Calculated properties

With MACE-MPA-0 (machine-learned potential), we obtain for tetragonal Al2GaPAs2 (I-4m2) a unit-cell volume of 270.4 Å³, a number of formula units Z of 2 and a volume per atom of 22.53 Å³.
Calculations on Ti2Ta2NbRu5 (P4/mmm) with r2SCAN+SOC yield a unit-cell volume (Z = 1) of 153.1 Å³.
Calculations on Sc2Ga3N5 (Imm2) with PET-OMat-S (machine-learned potential) yield a unit-cell volume of 258.0 Å³ and a number of formula units Z of 2.
Calculations on In2Ta3Se6 (P-6m2) with rev-vdW-DF2 yield a unit-cell volume (Z = 1) of 249.1 Å³.
With r2SCAN, we obtain for trigonal Hf2SrN3 (P-3m1) a unit-cell volume (Z = 1) of 79.62 Å³.
Calculations on petedunnite (ZnCaSi2O6) (C2/c) with PBE yield a unit-cell volume of 462.8 Å³ and a number of formula units Z of 4.
With r2SCANh, we obtain for cubic AlZnRhTi (F-43m) a unit-cell volume (16 atoms) of 226.4 Å³.
With HSEsol, we obtain for orthorhombic FeLa4Sb2S10 (Pbcm) a unit-cell volume of 1486 Å³ and a number of atoms in the cell of 68.
Calculations on LiIrGa2 (Fm-3m) with LDA yield a unit-cell volume of 212.6 Å³ and a number of atoms in the cell of 16.
With PBEsol, we obtain for trigonal GeSiCSn (P3m1) a unit-cell volume (8 atoms) of 147.2 Å³ and a volume per atom of 18.40 Å³.
With EAM (force field), we obtain for Ti5Mo4 (P-3m1) a unit-cell volume (Z = 1) of 149.3 Å³.
With PET-OMat-S (machine-learned potential), we obtain for hexagonal Al3Ag2Ba (P6/mmm) a unit-cell volume of 131.1 Å³ and a number of formula units Z of 1.
Calculations on orthorhombic MgPb2GeSe3S (Pmm2) with PET-OMat-S (machine-learned potential) yield a unit-cell volume (8 atoms) of 204.5 Å³ and a volume per atom of 25.57 Å³.
With AM05, we obtain for hexagonal MoHfSi (P-62m) a unit-cell volume of 144.4 Å³ and a number of formula units Z of 3.
Calculations on ZrTa2C2 (R-3m) with r2SCAN yield a unit-cell volume (hexagonal axes) of 403.8 Å³ and a number of atoms in the cell of 30.
Calculations on rhombohedral HgCdSeTe (R3m) with r2SCAN yield a unit-cell volume (hexagonal axes, 12 atoms) of 386.1 Å³ and a volume per atom of 32.18 Å³.